DFT results

HSE06 hybrid DFT run on orthorhombic Ba2Au4ZnGaIn2 (C222) finished: volume of the unit cell (20 atoms) = 501.1 Å³
r2SCAN meta-GGA run on rhombohedral IrNi2Ge4 (R-3m) finished: volume of the unit cell (hexagonal axes) = 317.5 Å³, number of atoms in the cell = 21, volume per atom = 15.12 Å³